Tl2TiO3 in Pnma, free holes / HSE06 + SOC / thermoelectric power (TEP) at 600 K with doping of 1e+18 per cubic centimetre: 778 μV/K / thermoelectric power (TEP) at 600 K with doping of 1e+19 per cubic centimetre: 580 μV/K / thermoelectric power (TEP) at 600 K with doping of 1e+20 per cubic centimetre: 381 μV/K / thermoelectric power (TEP) at 600 K with doping of 1e+21 per cubic centimetre: 177 μV/K
CoRhSe4 in P2/m / r2SCAN+rVV10 / elastic constant C11: 69.3 GPa / elastic constant C12: 38.4 GPa / elastic constant C13: 41.3 GPa / elastic constant C22: 135 GPa / elastic constant C23: 88.4 GPa / elastic constant C33: 131 GPa
YFeCo in P-6m2 / r2SCAN meta-GGA / shear modulus: 50.9 GPa / E-modulus: 132 GPa / Poisson's ratio: 0.30 / density: 6.35 g/cm^3 / bulk modulus: 106 GPa / universal anisotropy index A^U: 0.29
Si-Al-O-N glass (cation ratio Si:Al = 66:34, N/(N+O) = 0.11) / r2SCAN+rVV10 (remark: a learned potential made the glass; this method failed its lab check; its conductivities tend to be low) / AF thermal conductivity at 300 K: 0.984 W/m·K / 300 K thermal diffusivity: 0.516 mm²/s